When Sr2PdPtH8 in C2/m is calculated with r2SCAN+SOC, the volume of the conventional unit cell is 295.8 Å³, the number of atoms in the cell is 24 and the volume per atom is 12.32 Å³.
We ran r2SCAN+D4 on HfSb2Se5 in P-3m1 and found that its volume of the conventional unit cell (Z = 1) is 216.4 Å³.
We ran r2SCAN on La2NiRh in Amm2 and found that its volume of the conventional unit cell (8 atoms) is 185.8 Å³.
When TaMo2N3 in R32 is calculated with PBEsol, the volume of the conventional unit cell (hexagonal axes, Z = 3) is 183.1 Å³.
When hexagonal lithium cadmium borate is calculated with r2SCAN, the volume of the conventional unit cell (Z = 3) is 194.6 Å³.
We ran r2SCAN on U2Ir in C2/m and found that its volume of the conventional unit cell (Z = 2) is 118.3 Å³.
We ran LDA on ScGe2SbTe5 in P3m1 and found that its volume of the conventional unit cell (9 atoms) is 244.9 Å³.
We ran PET-OMat-S (machine-learned potential) on hexagonal WC in P-6m2 and found that its volume of the conventional unit cell (2 atoms) is 21.15 Å³ and its volume per atom is 10.57 Å³.
When CaNi2Ge2 in I4/mmm is calculated with r2SCAN, the volume of the conventional unit cell is 163.6 Å³ and the number of formula units Z is 2.
When Cs2AgCuBr6 in I4/mmm is calculated with MACE-MPA-0 (machine-learned potential), the volume of the conventional unit cell (20 atoms) is 680.5 Å³.
We ran rVV10 on CuF in I4/mmm and found that its volume of the conventional unit cell (8 atoms) is 97.81 Å³.
When CaMgNiH4 in P213 is calculated with r2SCAN, the volume of the conventional unit cell (28 atoms) is 300.4 Å³ and the volume per atom is 10.73 Å³.